DFT results

DFT (PBEsol) gives HfNb₃O₈ in No. 47 a unit cell volume (Z = 1) of 142.4 Å³.

MACE-MPA-0 (machine-learned potential) predicts that ScInSe2 in P63/mmc has a unit cell volume (Z = 2) of 207.4 Å³.

DFT (r2SCAN) predicts that BaRhPdAs₂ in No. 119 has a unit cell volume (Z = 2) of 222.3 Å³.

DFT (PBEsol) gives AgAu₄PdSn₂ in No. 25 a unit cell volume of 144.0 Å³ and a number of atoms in the cell of 8.

DFT (PBEsol) gives ZnReF₆ in No. 148 a unit cell volume (hexagonal axes, Z = 3) of 320.2 Å³.

r2SCAN+rVV10 predicts that FrAuSe₂ in No. 127 has a unit cell volume of 263.1 Å³, a number of atoms in the cell of 8 and a volume per atom of 32.89 Å³.

hybrid DFT (HSE06) predicts that RuPt in No. 129 has a unit cell volume of 56.61 Å³, a number of atoms in the cell of 4 and a volume per atom of 14.15 Å³.

M06-SX gives B₂AlInPAs₃ in No. 8 a unit cell volume of 293.8 Å³, a number of formula units Z of 2 and a volume per atom of 18.36 Å³.